Q: What does r²SCAN give for ordered Ta₁.₅Nb₁.₅B₂ [Amm2]?
A: The elastic modulus c11 is 478 GPa, the elastic modulus c12 is 140 GPa, the elastic modulus c13 is 138 GPa, the elastic modulus c22 is 486 GPa, the elastic modulus c23 is 164 GPa and the elastic modulus c33 is 487 GPa.

Q: What does HSE06 with spin–orbit coupling give for electrons in clinopyroxene CaZnGe2O6 [C2/c]?
A: The Seebeck coefficient (1e+18 cm⁻³ doping, 600 K) is -451 μV K⁻¹, the Seebeck coefficient (1e+19 cm⁻³ doping, 600 K) is -258 μV K⁻¹ and the Seebeck coefficient (1e+20 cm⁻³ doping, 600 K) is -96 μV K⁻¹.

Task: estimate the r²SCAN result for Ti3SnO8 [P2].
Answer: maximum longitudinal piezoelectric modulus e 2.04 C/m², maximum longitudinal piezoelectric coefficient d_33* 9.7 pC/N, max. piezo charge constant d (shear mode) 24.2 pC/N, absolute value of the hydrostatic piezoelectric charge coefficient 3.8 pC/N, max. longitudinal piezo voltage constant g 24.9 mV m/N and max. thickness-mode k² 3.3 %

Q: What does r2SCAN+rVV10 give for Sr₂YHfAs₄ [P2/m]?
A: The R at λ = 450 nm is 31 %, the R at λ = 550 nm is 35 %, the R at λ = 633 nm is 34 % and the R at λ = 650 nm is 35 %.

Q: What does r²SCAN give for nitrogen substituted for germanium or silicon at the interface of Ge grown on Si(001) (1.69·10¹⁴ at./cm²) (remark: another sort of site lies lower)?
A: The segregation energy from bulk Si is -0.04 eV, the segregation energy from bulk Ge is -0.50 eV and the partitioning energy (bulk Ge minus bulk Si) is 0.46 eV.

Q: What does r²SCAN give for La₂IrAgGa [P2₁/m]?
A: The DOS(E_F) is 0.72 per eV per atom.

Task: estimate the r2SCAN+rVV10 with HSE06 band edges result for hexagonal K₃As(10-10) grown on tetragonal CuInSe₂(103).
Answer: valence band step from CuInSe₂ to K₃As 0.510 eV and conduction band step from CuInSe₂ to K₃As 0.497 eV

Task: estimate the r2SCAN+D4 result for As₂SeS₂ [P2₁/c].
Answer: magnetic moment per atom 0.0 μB/atom

Task: estimate the r²SCAN result for Zr₃Ir₂CuGa₂Al [Amm2].
Answer: plasma frequency 3.55 eV, root-mean-square Fermi velocity 6.44 ×10⁵ m/s, bulk resistivity × electron mean free path 26.6 ×10⁻¹⁶ Ω m², ħω_p,min 1.27 eV, max. plasma freq. 5.78 eV and best-axis ρλ 10.3 ×10⁻¹⁶ Ω m²

Q: What does r²SCAN give for Y₂ScAg [P4/mmm]?
A: The magnetic moment per atom is 0.6 μB/atom.

Q: What does r2SCAN+U give for NiIn₃O₆ [P-3] (remark: the magnetic order is undecided)?
A: The maximum on-site magnetic moment is 1.15 μB, the μ_0M is 0.10 T, the absolute DOS spin polarization at E_F is 100 % and the energy advantage of parallel spin alignment over the best alternative arrangement is 0.0 meV per magnetic atom.

Task: estimate the HSE result for WP₂O₇ [P2₁].
Answer: computed band gap 1.9 eV

Task: estimate the r2SCAN+rVV10 result for C9H12Cl2N4 [P-1].
Answer: CBM effective mass 8.30 m_e

Task: estimate the r²SCAN result for V₂P [Pnma].
Answer: root-mean-square displacement of V along one axis at 0 K 0.040 Å and root-mean-square displacement of P along one axis at 0 K 0.043 Å

Q: What does rVV10 give for C12H8N2O4 [P-1] (at 2 GPa) (remark: doubtful)?
A: The hole effective mass m_h* harmonically averaged over directions is 4.593 m_e.

Task: estimate the r2SCAN+rVV10 result for InCrTe₂ [R-3m].
Answer: DOS at E_F with SOC 0.63 per eV per atom

Task: estimate the r²SCAN result for Eu₂Ni₂Al₃ [C2/m].
Answer: heat of formation -0.5 eV/atom

Q: What does r²SCAN give for VCuZn3 [C2/m]?
A: The Bader partial charge averaged over V sites is 0.62 e, the Bader partial charge averaged over Cu sites is -0.31 e and the Bader partial charge averaged over Zn sites is -0.11 e.

Task: estimate the r2SCAN+rVV10 result for amorphous SiC₀.₆₉₅ (density 2.348 g/cm³) (remark: a learned potential made the glass).
Answer: constant-volume specific heat (harmonic approximation, 500 K) 0.971 J g⁻¹ K⁻¹ and constant-volume specific heat (harmonic approximation, 600 K) 1.02 J g⁻¹ K⁻¹

Task: estimate the r²SCAN result for Y₂Ni₃Ga₆ [P-62m].
Answer: absorption cross section per unit volume of a small sphere in water from 400 to 700 nm 19 μm²/μm³ and absorption cross section per unit volume of a small sphere in water from 700 to 1350 nm 4.9 μm²/μm³

Task: estimate the r2SCAN with spin–orbit coupling result for Cs₂PdAs₂ [Cmcm] (remark: The undoped crystal's own electrons and holes change the coefficient by 10 μV/K or more up to 10¹⁹ per cm³ at 900 K, and the second set's often at heavier doping and lower temperature too. Those values hang on the gap, and on giving electrons and holes the same relaxation time. r2SCAN usually makes a gap too narrow. HSE06 gives these bands a gap of 1.40 eV).
Answer: ratio of a-axis electrical conductivity to relaxation time at 600 K without doping 0.0013 ×10¹⁸ per Ω m s, ratio of a-axis electrical conductivity to relaxation time at 900 K without doping 0.056 ×10¹⁸ per Ω m s, undoped electrical conductivity over relaxation time along the b axis at 600 K 0.00035 ×10¹⁸ per Ω m s, undoped electrical conductivity over relaxation time along the b axis at 900 K 0.014 ×10¹⁸ per Ω m s, σ_cc/τ at zero doping and T = 600 K 0.0016 ×10¹⁸ per Ω m s and σ_cc/τ at zero doping and T = 900 K 0.062 ×10¹⁸ per Ω m s

Task: estimate the r2SCAN+rVV10 shifted to the HSE06 gap result for Cs₂ZnPdCl₆ [I4/mmm].
Answer: index of refraction at 589 nm for light polarized perpendicular to the c-axis 2.10 and n (E ∥ c, λ = 589 nm) 2.03

Task: estimate the r2SCAN+rVV10 result for PtGeSe₄ [C2/m] (temp. 300 K).
Answer: cutoff frequency for 50% of the phonon heat transport 57 1/cm and cutoff frequency for 90% of the phonon heat transport 118 1/cm

Q: What does r2SCAN+rVV10 with HSE06 band edges give for hexagonal PbI₂(0001) [4H polytype] grown on hexagonal WSe₂(0001)?
A: The valence band step from WSe₂ to PbI₂ is -1.35 eV and the conduction band step from WSe₂ to PbI₂ is -0.563 eV.